DFT results

Sr3BiN [P6_3/mmc] was studied in r2SCAN+rVV10, where its shortest Sr–N distance equals 2.51 angstrom and its shortest Sr–Bi distance equals 3.64 angstrom.
Lu3Ni2Ge3 [Cmcm] was studied in r2SCAN, where its lightness (L*) equals 73, its CIELAB a* (+ red, − green) equals 3, its CIELAB yellow-blue coordinate b* equals 2 and its metric chroma C*_ab equals 3.
Within r2SCAN+U+rVV10, K2MoCl6 [C2/m] is found to have an energy offset ΔE to the next same-spin valence band of 0.12 eV.
LaSiBi [Cmcm] was studied in r2SCAN+rVV10, where its shortest Si–Si bond length equals 2.41 angstrom, its shortest Si–Bi distance equals 2.67 angstrom and its shortest La–Si distance equals 3.17 angstrom.
Electrons in the conduction band of fluorite ZrO2 was studied in HSE06 with spin–orbit coupling, where its maximum power factor per unit relaxation time (PF/τ) at 300 K equals 8.4 ×10¹⁰ W/(m K² s), its maximum power factor per unit relaxation time (PF/τ) at 600 K equals 24 ×10¹⁰ W/(m K² s) and its maximum power factor per unit relaxation time (PF/τ) at 900 K equals 54 ×10¹⁰ W/(m K² s).
Within r2SCAN+rVV10, RbTb2Ag3Te5 [Cmcm] (remark: 4f levels left out) is found to have a distance to the convex hull of 0.0 meV atom⁻¹, a crystallographic density D_x of 6.83 g cm⁻³ and a formation energy with SOC of -1.026 eV per atom.
Within r2SCAN+rVV10, amorphous Hf56Zr20La19Y5 oxide (remark: a learned potential made the glass) is found to have a constant-volume specific heat (harmonic approximation, 100 K) of 0.136 kJ/(kg K), a constant-volume specific heat (harmonic approximation, 150 K) of 0.201 kJ/(kg K), a constant-volume specific heat (harmonic approximation, 200 K) of 0.250 kJ/(kg K), a constant-volume specific heat (harmonic approximation, 250 K) of 0.286 kJ/(kg K), a constant-volume specific heat (harmonic approximation, 300 K) of 0.312 kJ/(kg K) and a constant-volume specific heat (harmonic approximation, 400 K) of 0.344 kJ/(kg K).
C2H6Ag2N12 [C2/c] was studied in r2SCAN+rVV10, where its in-plane m_e* equals 9.6 m0, its electron density-of-states effective mass equals 13 m0, its CB effective density of states at 300 K equals 1.1e+21 per cm³, its energy distance from the lowest conduction band to the next equals 0.00 eV, its hole effective mass m_h* equals 1.9 m0 and its intralayer hole effective mass equals 1.9 m0.
KMnCrF6 [P-31c] was studied in r2SCAN+U, where its V_zz(K) equals -1.27 ×10²¹ V/m², its EFG asymmetry parameter η at the K site equals 0.00, its magnitude of the K quadrupole coupling constant equals 1.85 MHz, its highest NQR transition frequency for K equals 0.926 MHz, its V_zz(Mn) equals 2.83 ×10²¹ V/m² and its EFG asymmetry parameter η at the Mn site equals 0.00.
ScSn2TaO6 [P4/mmm] was studied in LAK, where its effective mass of electrons equals 0.28 m0.
Within r2SCAN, CrPd4Au [C2/m] (remark: metallic, and in good metals electrons carry most of the heat) is found to have a ratio of bulk to shear moduli (K/G) of 3.56, a longitudinal sound velocity of 4.33 km s⁻¹, a v_t of 1.96 km s⁻¹, a mean sound velocity v_m of 2.21 km s⁻¹, a Debye temperature θ_D of 265 K and a κ_min of 0.75 W/(m K).
Within r2SCAN, YbPd2Al3 [P6/mmm] is found to have a K_0 of 113 GPa.